Sr3VBiO8 [R3m] | HSE06 | calculated bandgap 3.46 eV
Ti6ZnSi [P-6m2] | HSE06 | calculated bandgap 0.00 eV
Ba5Sr2, slab model of the (11-20) surface, ~10 Å thick ({110} of the parent cubic lattice), outermost Ba replaced by Ca | PBEsol | calculated bandgap 0.00 eV
η-AuSn4 [Ccce], +1.6% axial strain along [001] at fixed cross-section | HSE12+SOC | calculated bandgap 0.00 eV
In3S4 [Fd-3m], +0.5% uniaxial strain parallel to [001] | r²SCAN-L | calculated bandgap 0.00 eV
PtTeS [C2/m] | HSE06 | calculated bandgap 0.00 eV
Na2Pt(OH)6 [P-3] | HSE06 | calculated bandgap 4.48 eV
NiPt [P1] | HSE06 | calculated bandgap 0.00 eV [experiment: Pt0.5Ni0.5 (alloy, disordered fcc, Fm-3m): band gap = 0 eV (a metal, no gap)]
MgHfPt2Sb2 [I-42d] | r2SCAN | calculated bandgap 0.00 eV
Ti3S4Te2 [C2/m], on the lattice of Hf3S4Te2 | HSE06+D3(BJ) | calculated bandgap 0.00 eV
CoI3 [R-3] | HSE06 | calculated bandgap 1.63 eV
RbUF5 [P2_1/c] | HSE06 | calculated bandgap 3.46 eV
ordered GaSb0.125As0.875 [F-43m] | r2SCAN | calculated bandgap 0.55 eV
Tm2CdPb3 [Cmmm] | r2SCAN (remark: 4f levels left out) | calculated bandgap 0.00 eV
Pd6AlSb [Cmmm] | HSE06 | calculated bandgap 0.00 eV
Ag2H6As2IBr [Pm] | HSE03 | calculated bandgap 2.85 eV